{"compound": "Ca₂NiN₂", "space_group": "C2/m, monoclinic", "method": "r²SCAN", "unit cell volume (20 atoms) [Å³]": 301.2, "volume per atom [Å³]": 15.06}
{"compound": "(NO)(BF₄) (nitrosonium tetrafluoroborate)", "space_group": "P2₁2₁2₁, orthorhombic", "method": "r²SCAN+D3", "unit cell volume [Å³]": 320.9, "number of atoms in the cell": 28}
{"compound": "CoCuSn₂", "space_group": "P6̄m2, hexagonal", "method": "PET-MAD-S 1.6 (machine-learned potential)", "unit cell volume (8 atoms) [Å³]": 140.9, "volume per atom [Å³]": 17.61}
{"compound": "Ba₃CaSbTe₂Cl", "space_group": "Immm, orthorhombic", "method": "PET-MAD-S 1.6 (machine-learned potential)", "unit cell volume [Å³]": 634.9, "number of formula units Z": 2}
{"compound": "Lu₄SnGe₂O₁₂", "space_group": "C2/m, monoclinic", "method": "HSE06", "unit cell volume [Å³]": 444.2, "number of atoms in the cell": 38}
{"compound": "MgAu₂Al", "space_group": "P6₃/mmc, hexagonal", "method": "SOGGA", "unit cell volume (Z = 2) [Å³]": 139.7}
{"compound": "ScNi₂B₂C (scandium nickel borocarbide)", "space_group": "I4/mmm, tetragonal", "method": "r²SCAN", "unit cell volume [Å³]": 119.9, "number of formula units Z": 2}
{"compound": "InTe", "space_group": "Fm-3m", "method": "PET-OMat-S (machine-learned potential)", "unit cell volume [Å³]": 249.1, "number of atoms in the cell": 8, "volume per atom [Å³]": 31.14}
{"compound": "Ni₃Sn₂Sb", "space_group": "P4/mmm, tetragonal", "method": "PET-OMat-S (machine-learned potential)", "unit cell volume (6 atoms) [Å³]": 100.5}
{"compound": "hexagonal zinc selenide", "method": "PBEsol+D3", "unit cell volume (Z = 2) [Å³]": 89.26}
{"compound": "CsB₂F₇", "space_group": "Fmm2, orthorhombic", "method": "PBE", "unit cell volume (40 atoms) [Å³]": 709.2, "volume per atom [Å³]": 17.73}
{"compound": "FeCu₄In", "space_group": "F4̄3m, cubic", "method": "LDA", "remark": "not the ground state", "unit cell volume [Å³]": 301.9, "number of formula units Z": 4, "volume per atom [Å³]": 12.58}
{"compound": "Pb2SnSe3", "space_group": "Cmmm", "method": "r²SCAN", "unit cell volume [Å³]": 690.4, "number of atoms in the cell": 24}
{"compound": "MgScAu₂Si₂", "space_group": "P6̄m2, hexagonal", "method": "vdW-DF-cx", "unit cell volume (6 atoms) [Å³]": 105.4, "volume per atom [Å³]": 17.57}
{"compound": "WC-type NbN", "space_group": "P-6m2", "method": "vdW-DF3-opt2", "unit cell volume (2 atoms) [Å³]": 21.64, "volume per atom [Å³]": 10.82}
{"compound": "Hf₃Zr₄In", "space_group": "Pmm2, orthorhombic", "method": "MACE-MPA-0 (machine-learned potential)", "unit cell volume [Å³]": 182.3, "number of atoms in the cell": 8}